Compound & Space group & System & Functional & Result \\
\hline
SrPtV$_2$O$_8$ & P$\bar{3}$m1 & - & r2SCAN & m* of holes parallel to the (001) plane 1.7 m₀; hole effective mass along the c axis 3.4 m₀ \\
Sr$_2$Au$_3$Bi & Pmmn & no spin & r2SCAN & D$_{calc}$ 9.78 g/cm³; E$_{coh}$ 3.47 eV/atom; N(E$_F$) 0.302 per eV per atom \\